Computed values

When tetragonal Ag₂CuSbTe₄ [I4̄, no. 82] is calculated with DFT-PBEsol, the volume of the unit cell is 483.9 Å³, the number of atoms in the cell is 16 and the volume per atom is 30.24 Å³.
When orthorhombic BaF2 [Pnma] is calculated with MACE-MPA-0 (machine-learned potential), the volume of the unit cell (12 atoms) is 225.6 Å³.
When orthorhombic CaNi₂Si₃ [Cmcm, no. 63] is calculated with DFT-r2SCAN, the volume of the unit cell (Z = 4) is 352.1 Å³ and the volume per atom is 14.67 Å³.
When Ti2Pt3 [C2/m] is calculated with MACE-MPA-0 (machine-learned potential), the volume of the unit cell (Z = 2) is 156.3 Å³.
We ran DFT-PBEsol on tetragonal TaVCr₄Mo₂ [P4̄m2, no. 115] and found that its volume of the unit cell is 105.9 Å³, its number of atoms in the cell is 8 and its volume per atom is 13.24 Å³.
We ran DFT-r2SCAN on monoclinic Ag₂ZnTiS₃Te [Cm, no. 8] and found that its volume of the unit cell (Z = 2) is 378.3 Å³ and its volume per atom is 23.64 Å³.
We ran DFT-PBE on rhombohedral LuF₃ [R3̄, no. 148] and found that its volume of the unit cell (hexagonal axes) is 507.4 Å³, its number of atoms in the cell is 24 and its volume per atom is 21.14 Å³.
We ran DFT-PBE on monoclinic Pb₂Cd₂SSe₃ [Pm, no. 6] and found that its volume of the unit cell is 206.9 Å³, its number of atoms in the cell is 8 and its volume per atom is 25.86 Å³.
We ran r2SCAN+U on V5(PO4)2(P2O7)2 [P21/c] and found that its volume of the unit cell (Z = 2) is 840.2 Å³.
When orthorhombic Cs₂NaNbSn₅ [Cmcm, no. 63] is calculated with DFT-PBE, the volume of the unit cell (Z = 4) is 1399 Å³.
We ran mBEEF on hexagonal Ti₄AlCN₂ [P6̄m2, no. 187] and found that its volume of the unit cell is 91.58 Å³ and its number of atoms in the cell is 8.
We ran DFT-r2SCAN on tetragonal UCu₂Si₂ [I4/mmm, no. 139] and found that its volume of the unit cell (10 atoms) is 158.6 Å³ and its volume per atom is 15.86 Å³.
When tetragonal LaC₂ is calculated with DFT (LDA), the volume of the unit cell (Z = 2) is 97.35 Å³.
When La2OIBr [C2/m] is calculated with r2SCAN+D3(BJ), the volume of the unit cell (20 atoms) is 646.0 Å³.
When ReHfSe4 [Cmmm] is calculated with DFT-PBEsol, the volume of the unit cell is 274.6 Å³ and the number of atoms in the cell is 12.
When orthorhombic Mg₈TbGdAu₂ [Cmmm, no. 65] is calculated with PBE+U, the volume of the unit cell is 1126 Å³, the number of formula units Z is 4 and the volume per atom is 23.46 Å³.
We ran DFT-PBEsol on monoclinic BaSrIr₂Rh₄In₈ [P2/m, no. 10] and found that its volume of the unit cell is 344.5 Å³ and its number of atoms in the cell is 16.
When tetragonal LaCuZnGe₂ [I4̄m2, no. 119] is calculated with DFT-r2SCAN, the volume of the unit cell (10 atoms) is 188.1 Å³.
We ran r2SCAN+rVV10 on NaSH [P4/nmm] and found that its volume of the unit cell (6 atoms) is 110.8 Å³ and its volume per atom is 18.46 Å³.
We ran DFT-HSE06 on hexagonal La₂O₃ and found that its volume of the unit cell is 81.70 Å³ and its number of atoms in the cell is 5.
When rhombohedral CeZrO₂S₂ [R3m, no. 160] is calculated with MACE-MPA-0+D3(BJ) (machine-learned potential), the volume of the unit cell (hexagonal axes, Z = 3) is 329.4 Å³.
When Li2LaAlO4 [I-42m] is calculated with DFT-r2SCAN, the volume of the unit cell (16 atoms) is 179.8 Å³ and the volume per atom is 11.24 Å³.
When rhombohedral HgZn₆S₇ [R3m, no. 160] is calculated with DFT-r2SCAN, the volume of the unit cell (hexagonal axes, Z = 3) is 856.0 Å³.
We ran r2SCAN+rVV10 on tetragonal Zr₂VC₃ [I4/mmm, no. 139] and found that its volume of the unit cell (12 atoms) is 140.8 Å³.